Calculated properties

La2CuN in Cmcm; r2SCAN; unscreened plasma frequency: 3.56 eV; rms Fermi velocity ⟨v_F²⟩^(1/2): 4.71 ×10⁵ m/s; λ × ρ_0: 18.8 ×10⁻¹⁶ Ω m²; lowest plasma frequency ω_p: 1.78 eV; largest intraband plasma frequency: 4.88 eV; resistivity–mean free path product along the best axis: 10.1 ×10⁻¹⁶ Ω m²
Pd5ZnP in P4/mmm; r2SCAN; plasma energy ħω_p along a: 4.4 eV; plasma energy along the c axis: 5.1 eV
CoGa2F9 in C2/m, (110) slab, terminated by half a plane of F, with GaF beneath, from the bulk band edges; r²SCAN+U; surface ionization potential (IP): 11.1 eV
Ca4Co2NiC5 in C2/m; r2SCAN; calculated band gap: 0.0 eV
Ba2TaN3 in C2/c; r2SCAN; average Bader charge of Ba: 1.42 e; average Bader charge of Ta: 2.32 e; average Bader charge of N: -1.72 e
alpha-Li3AlH6, at 300 K; r2SCAN; lattice contribution to the thermal conductivity parallel to a: 6.9 W m⁻¹ K⁻¹; lattice thermal conductivity along the b axis: 6.9 W m⁻¹ K⁻¹; c-axis phonon thermal conductivity k_ph: 7.0 W m⁻¹ K⁻¹
BaCu(TeO3)2 in C2/c; r2SCAN; m_e* along b: 37 m₀
Ti3Ta in Imm2; r2SCAN; unscreened plasma frequency: 3.72 eV; rms Fermi velocity ⟨v_F²⟩^(1/2): 3.00 ×10⁵ m/s; λ × ρ_0: 11.5 ×10⁻¹⁶ Ω m²; lowest plasma frequency ω_p: 3.06 eV; largest intraband plasma frequency: 4.20 eV; resistivity–mean free path product along the best axis: 8.82 ×10⁻¹⁶ Ω m²
OsOCl3 in P42/mnm, 189Os Mössbauer resonance; r²SCAN+rVV10; osmium isomer shift δ_IS (rel. to Ir-189 source): 0.09 mm/s
La2Ir4Ga3Sn in P-4m2; r2SCAN; absorption cross section per unit volume of a small sphere in water from 400 to 700 nm: 15 μm²/μm³; absorption cross section per unit volume of a small sphere in water from 700 to 1350 nm: 4.9 μm²/μm³
Al4BAs5 in R3m; optB86b-vdW; calculated band gap: 0.4 eV
PdAu4In2 in Cmmm; HSE06; density of states within about 0.4 eV of the Fermi energy: 0.310 states/eV per atom
Sr8PtIn2 in C2/m; r2SCAN; shortest Sr–Pt bond length: 3.15 Å; shortest Sr–In bond length: 3.42 Å
rhombohedral Y2Fe17 in R-3m; r2SCAN; bulk modulus: 138 GPa
C10H9ClO2 in P-1; r²SCAN+rVV10; electron band mass: 4.40 m₀
ilmenite-type CdSnO3; TASK; calculated offset of the lowest direct gap above the band gap from the TASK meta-GGA: 0.09 eV
Cu3Sc3SeS5 in P31m; PBEsol; min. optical phonon freq. at Γ (imag. as negative): 34.91 cm-1
cubic ScN (100)/t-HfO2 (001) stack; r²SCAN+rVV10; ideal work of separation (W_sep): 1.87 J/m^2; minimum interfacial distance: 2.05 Å; interfacial dipole: -1.81 eV
Be2Ge2As3P in C2, O substituting for P (O(P)); r²SCAN with HSE06 band edges; donor level (0/+) above E_v: 0.04 eV; donor level (0/+) below E_c: 1.29 eV; acceptor level (−/0) above E_v: 0.66 eV; acceptor level (−/0) below E_c: 0.67 eV; double acceptor level (2−/−) above E_v: 1.09 eV; double acceptor level (2−/−) below E_c: 0.24 eV
L12 TiAl3; r2SCAN; total magnetic moment per atom: 0.0 μB/atom
Rh2WO6 in P-31m; r2SCAN; average volume per atom: 10 Å^3/atom
YOBr/MoS2 bilayer; r²SCAN+rVV10 with HSE06 band edges (remark: this method failed a lab check: barrier for holes); valence-band edge of MoS2 above that of YOBr: 1.79 eV
Na2Cd3Si3O10 in C2/c; r2SCAN; n-type DOS effective mass: 0.42 m₀; effective density of states for electrons at T = 300 K: 6.8e+18 cm^-3; E_CB2 − E_CB1: 1.41 eV; effective hole mass: 4.0 m₀; valence-band density-of-states effective mass: 5.9 m₀; effective density of states at the valence band edge at 300 K: 3.6e+20 cm^-3
LiTl2AlF6 in Fm-3m; HSE06; formation energy per atom: -2.8 eV atom⁻¹